{"compound": "CaPt4Sb2", "space_group": "P42/mnm", "method": "r²SCAN", "electric field gradient V_zz at Ca [×10²¹ V/m²]": -1.01, "η of the EFG at Ca": 0.53, "size of the Ca NMR quadrupolar coupling C_Q [MHz]": 0.995, "highest NQR transition frequency for Ca [MHz]": 0.207, "electric field gradient V_zz at Sb [×10²¹ V/m²]": 3.84, "η of the EFG at Sb": 0.04}
{"compound": "Mo10Si5P", "space_group": "I422", "method": "r²SCAN", "electric field gradient V_zz at P [×10²¹ V/m²]": 4.99, "η of the EFG at P": 0.00}
{"compound": "Ga2PdRh4Sc", "space_group": "P4/mmm", "method": "r²SCAN", "electric field gradient V_zz at Sc [×10²¹ V/m²]": -0.17, "η of the EFG at Sc": 0.00, "size of the Sc NMR quadrupolar coupling C_Q [MHz]": 0.909, "highest NQR transition frequency for Sc [MHz]": 0.195, "electric field gradient V_zz at Rh [×10²¹ V/m²]": -2.06, "η of the EFG at Rh": 0.07}
{"compound": "Pd8Mg", "space_group": "I4/mmm", "method": "r²SCAN", "electric field gradient V_zz at Mg [×10²¹ V/m²]": -0.09, "η of the EFG at Mg": 0.00, "size of the Mg NMR quadrupolar coupling C_Q [MHz]": 0.413, "highest NQR transition frequency for Mg [MHz]": 0.124}
{"compound": "AgScGe", "space_group": "Pnma", "method": "r²SCAN", "electric field gradient V_zz at Sc [×10²¹ V/m²]": 1.07, "η of the EFG at Sc": 0.75, "size of the Sc NMR quadrupolar coupling C_Q [MHz]": 5.69, "highest NQR transition frequency for Sc [MHz]": 1.15, "electric field gradient V_zz at Ag [×10²¹ V/m²]": -2.02, "η of the EFG at Ag": 0.61}
{"compound": "Ba3Pt2InO9", "space_group": "P63/mmc", "method": "r²SCAN", "electric field gradient V_zz at In [×10²¹ V/m²]": 0.80, "η of the EFG at In": 0.00, "size of the In NMR quadrupolar coupling C_Q [MHz]": 15.0, "highest NQR transition frequency for In [MHz]": 2.50}
{"compound": "SnZn3Pt4Ba2", "space_group": "P-4m2", "method": "r²SCAN", "electric field gradient V_zz at Ba [×10²¹ V/m²]": -2.39, "η of the EFG at Ba": 0.54, "size of the Ba NMR quadrupolar coupling C_Q [MHz]": 13.7, "highest NQR transition frequency for Ba [MHz]": 7.16, "electric field gradient V_zz at Sn [×10²¹ V/m²]": -6.86, "η of the EFG at Sn": 0.00}
{"compound": "Cs4H2BrCl", "space_group": "P2/m", "method": "r2SCAN+rVV10", "electric field gradient V_zz at Br [×10²¹ V/m²]": 1.22, "η of the EFG at Br": 0.30, "size of the Br NMR quadrupolar coupling C_Q [MHz]": 9.13, "highest NQR transition frequency for Br [MHz]": 4.63, "electric field gradient V_zz at Cl [×10²¹ V/m²]": 0.61, "η of the EFG at Cl": 0.26}
{"compound": "Rb2B2S5", "space_group": "Pnma", "method": "r2SCAN+rVV10", "electric field gradient V_zz at Rb [×10²¹ V/m²]": -3.97, "η of the EFG at Rb": 0.35, "size of the Rb NMR quadrupolar coupling C_Q [MHz]": 12.8, "highest NQR transition frequency for Rb [MHz]": 6.53}
{"compound": "LaPoCl", "space_group": "P4/nmm", "method": "r2SCAN+rVV10", "electric field gradient V_zz at La [×10²¹ V/m²]": -1.25, "η of the EFG at La": 0.00, "size of the La NMR quadrupolar coupling C_Q [MHz]": 6.25, "highest NQR transition frequency for La [MHz]": 1.34, "electric field gradient V_zz at Po [×10²¹ V/m²]": -18.2, "η of the EFG at Po": 0.00}
{"compound": "Eu3BiHf4O14", "space_group": "R-3m", "method": "r²SCAN", "electric field gradient V_zz at Bi [×10²¹ V/m²]": -27.7, "η of the EFG at Bi": 0.00, "size of the Bi NMR quadrupolar coupling C_Q [MHz]": 282, "highest NQR transition frequency for Bi [MHz]": 47.1}
{"compound": "Zr3Zn2Ga4", "space_group": "C2/m", "method": "r²SCAN", "electric field gradient V_zz at Zn [×10²¹ V/m²]": 3.56, "η of the EFG at Zn": 0.12, "size of the Zn NMR quadrupolar coupling C_Q [MHz]": 10.5, "highest NQR transition frequency for Zn [MHz]": 3.14}